| formula | space group | functional | average distance d_avg from Y to the 7 nearest atoms [Å] |
|---|---|---|---|
| YSc3O6 | Pmn21 | r2SCAN | 2.285 |